First-principles data

We ran r2SCAN on InRh2Y6 [Immm] and found that its K0 is 65 GPa. We ran SevenNet-0 (machine-learned potential) on AlFeGe [I4mm] and found that its K0 is 156 GPa. We ran r²SCAN+U on tavorite lithium cobalt fluorosulfate and found that its K0 is 67 GPa. When Mg2HgZnS4 [I-42m] is calculated with r2SCAN, the K0 is 63 GPa. When CuHfInS3 [P21/m] is calculated with r2SCAN, the K0 is 41 GPa. We ran r2SCAN on ScPd7Ge2 [I4/mmm] and found that its K0 is 158 GPa. When Ba2Ag2HfSe5 [C2/m] is calculated with r²SCAN+rVV10, the K0 is 58 GPa. When BiHfMg [P4/nmm] is calculated with PET-OMat-S (machine-learned potential), the K0 is 60 GPa. When C14H18O10S2 [P-1] is calculated with r²SCAN+rVV10, the K0 is 14 GPa. We ran r2SCAN on NbO4Rh [I41md] and found that its K0 is 240 GPa. We ran MACE-MPA-0 (machine-learned potential) on BaO5SnZr [C2/c] and found that its K0 is 85 GPa. When La2Y3N4 [C2/m] is calculated with r2SCAN, the K0 is 99 GPa. We ran r2SCAN on Ba3Rh2RuO9 [R3m] and found that its K0 is 109 GPa. When Ba4IrO6 [R-3c] is calculated with r2SCAN, the K0 is 88 GPa. When Se2Br [C2/m] is calculated with SevenNet-l3i5+D3(BJ) (machine-learned potential) (remark: doubtful: it relaxed to a cell whose proportions differ from the given one's by over 8%), the K0 is 29 GPa. When CaRh2Sn2 [P4/nmm] is calculated with r2SCAN, the K0 is 106 GPa.